Simulation summary

DFT-LDA run on hexagonal mercury(II) oxide finished: unit cell volume (Z = 3) = 83.67 Å³